First-principles data

Sb2C4O5F12 [C2/c] by r²SCAN+D4 → formation energy from the elements -1.80 eV/atom
Mg2Ag3Sn2 [Immm] by r2SCAN meta-GGA → density of states at the Fermi level 0.31 per eV per atom
BiInS3 [Pnma] by r²SCAN shifted to the HSE06 gap + spin-orbit coupling → computed absorption onset relative to the band gap 0.24 eV, lowest photon energy with direct absorption coefficient α_dir ≥ 10 μm⁻¹ 2.52 eV, direct optical absorption coefficient α at λ = 589 nm 1.3 per μm, photovoltaic efficiency limit of a 0.5 μm film from direct optical transitions 17.5 %
C18H15FO [Pc] by r²SCAN+rVV10 → conduction-band effective mass at 24° from [10−1] 16 m_e, effective mass of electrons along the crystallographic b axis 19 m_e, conduction-band effective mass at 20° from [101] 46 m_e
Lu2TeS2 [Immm], temperature: 300 by Boltzmann equation in PET-MAD, on a structure that the potential relaxed and DFT didn't → relative coherence contribution to the lattice thermal conductivity at room temperature (BTE, machine-learned potential) 1.73 %, relative weight of the four-phonon channel in the scattering of phonons that carry heat, from MLIP-based Boltzmann transport at room temperature 19.2 %, phonon mean free path at 50% cumulative lattice thermal conductivity at room temperature (BTE, machine-learning potential) 17.4 nm, a-axis lattice thermal conductivity at room temperature (BTE, machine-learned potential) 3.94 W/m·K, lattice thermal conductivity κb at room temperature from BTE calculations with an ML potential 5.67 W/m·K, κL along c at room temperature (MLIP-BTE) 2.08 W/m·K
Au(100)/single-layer InSe junction by r²SCAN+rVV10 with HSE06 band edges (remark: this method failed a lab check: a barrier's change between two contacts, against spectra) → Schottky barrier to the conduction band 0.398 eV, Schottky barrier to the valence band 2.014 eV
YGaAlAs3 [C2221], on the lattice of InGaAlAs3 by DFT (PBEsol) → computed energy gap 0.92 eV
LaY0.75Sc0.25O3/Pb0.5Ba0.5HfO3 heterojunction on a (001) Pb0.5Ba0.5HfO3 substrate by a dielectric-dependent hybrid + spin-orbit coupling → band offset VBM(LaSc0.25Y0.75O3) − VBM(Ba0.5Pb0.5HfO3) -0.326 eV, computed band gap of LaY0.75Sc0.25O3 6.676 eV, computed band gap of Pb0.5Ba0.5HfO3 4.485 eV
anatase TiO2 [I41/amd], W on Ti's site by r²SCAN with HSE06 band edges (remark: further charges may be stable) → number of singly occupied orbitals in the +2 charge state 0.00, number of singly occupied orbitals in the +1 charge state 1
Co4RhNi [P-6m2] by HSE06 hybrid DFT → cell volume per atom 12.5 A^3/atom
BaAu2Sb2 [P4/nmm] by r²SCAN+rVV10 → computed fundamental gap including spin–orbit effects 0.00 eV
CsRb3Se2 [Pmc21] by HSE06 hybrid DFT → computed energy gap 2.82 eV
B19 WIr [Pmma], +1.6% biaxial strain in the (001) plane, other dimensions held by r2SCAN meta-GGA → lowest zone-center optical phonon frequency (negative if imaginary) 72.80 cm-1
SmIr2Ge2 [P4/nmm] by r2SCAN meta-GGA → unscreened Drude plasma frequency ħω_p 3.99 eV, lowest principal unscreened plasma frequency 2.15 eV, lowest plasmon excitation energy 18.67 eV, solar absorptance αs (opaque) 45 %, visible transmittance T_vis at a film thickness of 10 nm 28 %, hyperbolic bandwidth 0.00 eV
ZrTaAlC [P63mc] by r2SCAN meta-GGA → shear elastic modulus 119 GPa, Young's modulus E 289 GPa, Poisson's ratio (μ) 0.21, ρ 8.26 g/cm3, bulk modulus of elasticity 168 GPa, elastic anisotropy index Aᵁ 0.10
Al20La20O60 glass by r²SCAN+rVV10 (remark: a learned potential made the glass) → harmonic phonon specific heat at 500 K 0.516 J/(g K), harmonic phonon specific heat at 600 K 0.534 J/(g K)
CuFeCl5 [P-1] by r²SCAN+U+rVV10 → energy separation to the next valence band of the same spin 0.02 eV
double perovskite barium ytterbium niobate by r2SCAN meta-GGA → magnitude of CQ(Nb) 2.27 MHz, highest Nb NQR frequency 0.379 MHz, oxygen electric field gradient (Vzz) -0.63 ×10²¹ V/m², asymmetry parameter η of the O EFG tensor 0.38, magnitude of CQ(O) 0.389 MHz, highest O NQR frequency 0.114 MHz
K6LiCoTa4O12F6 [P-3m1] by r²SCAN+rVV10 → ρ 5.89 g/cm3, energy relative to the most stable decomposition products 31 meV per atom, cohesion energy 5.76 eV/atom
BaPdZnAl [R3m] by DFT (PBEsol) → cell length a 4.354 Å, c lattice constant 17.55 Å, ρ 5.812 g/cm3, average nearest-neighbour interatomic distance 2.757 Å
gamma-magnesium orthogermanate, valence-band holes by HSE06 + spin-orbit coupling → Seebeck coefficient S at T = 900 K and doping concentration 1e+18 cm⁻³ 873 μV K⁻¹, Seebeck coefficient S at T = 900 K and doping concentration 1e+19 cm⁻³ 675 μV K⁻¹, Seebeck coefficient S at T = 900 K and doping concentration 1e+20 cm⁻³ 476 μV K⁻¹, Seebeck coefficient S at T = 900 K and doping concentration 1e+21 cm⁻³ 280 μV K⁻¹
Si3CSn2 [Cm], (010) surface plane, 3.8 Å film by PET-OMAD-S (machine-learned potential) → γ_surf 0.88 J/m^2
Ba3Cu2Au4 [C2/m] by r2SCAN meta-GGA → computed energy gap 0.00 eV
Mn2Zr3Se8 [C2/m] by r²SCAN+rVV10 and PBEsol+U → frequency ω of the strongest infrared-active mode 123 cm-1, highest infrared intensity among the vibrational modes 1550 km/mol, ΣI_IR 6637 km/mol, maximum polar-mode LO frequency ωLO 261 cm-1
MgCd2Te3 [Cc], In on Cd's site, site 4a at 0.0 0.25 0.5, in the growth that favours it most by r²SCAN+rVV10 with HSE06 band edges → formation energy in the +1 charge state with the Fermi level at the valence band maximum -0.96 eV, formation energy in the -1 charge state with the Fermi level at the valence band maximum 2.94 eV
NaAg2CuCl6 [P1] by r2SCAN meta-GGA → E_above_hull 36 meV per atom, cohesion energy 2.76 eV/atom, ρ 3.71 g/cm3
NaTl3Tc2O8 [C2/m] by r2SCAN meta-GGA → ħω_p 0.36 eV, root mean square (RMS) electron velocity on the Fermi surface 0.88 ×10⁵ m/s, ρλ 406 ×10⁻¹⁶ Ω m², minimum plasma frequency 0.30 eV, maximum plasma energy ħω_p 0.42 eV, resistivity scaling figure of merit ρλ for the best axis 363 ×10⁻¹⁶ Ω m²
KAsSeO6 [P312] by SevenNet-0 (machine-learned potential) → shear modulus (VRH average) 33.49 GPa, polycrystalline Young's modulus (Hill) 85.78 GPa, elastic constant C11 194.9 GPa, elastic constant C12 83.83 GPa, elastic constant C13 18.54 GPa, elastic constant C33 66.40 GPa
IrPtSn2 [Pmma] by r2SCAN meta-GGA → density of states at the Fermi level 0.37 per eV per atom
PtSi2 [Cmce] by r2SCAN meta-GGA → cell volume per atom 15.5 A^3/atom
elemental phosphorus [P2/m] by r²SCAN+rVV10 → 11 component of the elastic stiffness tensor in Voigt notation 56.5 GPa, 12 component of the elastic stiffness tensor in Voigt notation 40.6 GPa, 13 component of the elastic stiffness tensor in Voigt notation -0.9 GPa, 22 component of the elastic stiffness tensor in Voigt notation 210 GPa, 23 component of the elastic stiffness tensor in Voigt notation 1.9 GPa, 33 component of the elastic stiffness tensor in Voigt notation 43.2 GPa
NiAu5 [Cmmm] by DFT (PBEsol) → bulk modulus K 180 GPa